Computed values

Sr-Co-Al compound SrCoAl₄ [Pmma] by revTPSS → density 3.82 g/cm³, states at Fermi level 0.36 per eV per atom
AlO₆SbSi [P312] by r2SCAN+rVV10 → density 5.41 g/cm³, energy above competing phases 175 meV/atom, cohesive energy 5.59 eV/atom
La5Ni2As [P21/m] by r2SCAN → density 6.69 g/cm³, energy above competing phases 60 meV/atom, cohesive energy 4.54 eV/atom, states at Fermi level 0.83 per eV per atom
Li₄Mg₂SiTe₂ [P3̄m1] by r2SCAN → density 2.98 g/cm³, energy above competing phases 43 meV/atom, cohesive energy 2.93 eV/atom
Ga2SbAs3 [Cm] by r2SCAN+rVV10 → density 5.62 g/cm³, energy above competing phases 80 meV/atom, cohesive energy 3.22 eV/atom, states at Fermi level 0.13 per eV per atom
Cr2TiO5 [Cmcm] by r2SCAN → density 4.38 g/cm³, energy above competing phases 42 meV/atom, cohesive energy 5.95 eV/atom
lanthanum ruthenium germanide (LaRuGe) [P4/nmm] by r2SCAN → density 7.78 g/cm³, energy above competing phases -22 meV/atom, states at Fermi level 0.80 per eV per atom
scandium gallium sulfide (Sc₄GaS₃) [C2/m] by r2SCAN → density 3.87 g/cm³, energy above competing phases 39 meV/atom, cohesive energy 5.20 eV/atom, states at Fermi level 0.42 per eV per atom
Eu₂GeS₄ [P2₁/m] by r2SCAN → density 4.91 g/cm³; vs measured: density 4.8 g/cm³ (Sr2GeS4 type, X-ray density)
amorphous Ta79La14Al7 oxide by r2SCAN+rVV10 (remark: a learned potential made the glass) → density 7.10 g/cm³
La2MgRhO6 [P-1] by r2SCAN → density 6.82 g/cm³
MoS₂TaTe₂ [P3̄m1] by r2SCAN+rVV10 → density 7.35 g/cm³, energy above competing phases 42 meV/atom, cohesive energy 4.95 eV/atom, states at Fermi level 0.48 per eV per atom
nickel palladium telluride (Ni₃Pd₁₃Te₂) [P4/mmm] by r2SCAN → density 10.49 g/cm³, energy above competing phases 54 meV/atom, cohesive energy 4.08 eV/atom, states at Fermi level 0.47 per eV per atom
HoNiO3 [Pnma] by r2SCAN+U → density 8.62 g/cm³
AlSiSe3 [P-31m] by r2SCAN+rVV10 → density 4.25 g/cm³, energy above competing phases 1 meV/atom, cohesive energy 4.06 eV/atom
germanium diarsenide [Pnma] by r2SCAN+rVV10 → density 5.17 g/cm³, energy above competing phases 104 meV/atom, cohesive energy 3.35 eV/atom